1. Th$_{2}$C$_{3}$(110) surface in I$\bar{4}$3d, no. 220: DFT (r2SCAN) surface energy per unit area 1.31 J m-2
2. Ba$_{4}$BiInO$_{8}$(100) surface in Cmmm, no. 65: DFT (r2SCAN) surface energy per unit area 0.87 J m-2
3. CsHgSb(211) surface in Pbca, no. 61: DFT (r2SCAN) surface energy per unit area 0.19 J m-2
4. Ba$_{4}$OF$_{6}$(100) surface in P4$_{2}$/nmc, no. 137: DFT (r2SCAN) surface energy per unit area 0.48 J m-2
5. GeSi$_{2}$O$_{6}$(001) surface in C2/c, no. 15, 9.0 Å slab: vdW-DF3-opt1 (remark: doubtful: it includes the strain energy of another functional's geometry) surface energy per unit area 1.90 J m-2
6. cubic GeS(210) surface in Fm$\bar{3}$m, no. 225: DFT (r2SCAN) (remark: perhaps lowered by a distortion) surface energy per unit area 0.12 J m-2
7. Na$_{3}$BiO$_{4}$(010) surface in P2/c, no. 13, 13.4 Å slab: r2SCAN+D3(BJ) (remark: doubtful: it includes the strain energy of another functional's geometry) surface energy per unit area 0.90 J m-2
8. BaSrMgAs$_{2}$(021) surface in Cmc2$_{1}$, no. 36: r2SCAN+rVV10 (remark: may be polar) surface energy per unit area 0.89 J m-2
9. CuNpTe$_{2}$(110) surface in P2$_{1}$/c, no. 14: DFT (r2SCAN) surface energy per unit area 0.44 J m-2
10. MgLa2O4 in Cmce, (110) surface, 12.5 Å film: WC (remark: doubtful: it includes the strain energy of another functional's geometry) surface energy per unit area 1.43 J m-2
11. Ba2Ag3In in Cm, (31-2) surface: DFT (r2SCAN) surface energy per unit area 0.53 J m-2
12. Hf$_{2}$TaPt$_{6}$(100) surface in Cmcm, no. 63: DFT (r2SCAN) surface energy per unit area 2.03 J m-2